{"formula": "AgIn7", "sg": "Fm-3m", "xc": "DFT (r2SCAN)", "unscreened free-electron (Drude) plasma energy [eV]": 8.82, "first (lowest) plasmon energy [eV]": 11.06, "plasmonic figure of merit −ε′/ε″ at 633 nm": 2.8, "solar absorptance at zero transmittance [%]": 10, "visible transmittance T_vis at a film thickness of 10 nm [%]": 15, "average interband ε₂ between 800 and 2500 nm": 69}
{"formula": "amorphous C-B-N (26 at.% B and 26 at.% N, balance C, density 3.254 g/cm³)", "xc": "r2SCAN+rVV10", "remark": "a learned potential made the glass; the glass is under strong stress", "harmonic phonon specific heat at 500 K [J/g·K]": 1.25, "harmonic phonon specific heat at 600 K [J/g·K]": 1.42}
{"formula": "Ca4Au3", "sg": "R-3m", "xc": "DFT (r2SCAN)", "DOS at EF [per eV per atom]": 0.82}
{"formula": "Zr2AuC", "sg": "Cmcm", "xc": "DFT (r2SCAN)", "real permittivity ε′ at 633 nm": 4.4, "imaginary dielectric function ε2(633 nm)": 16}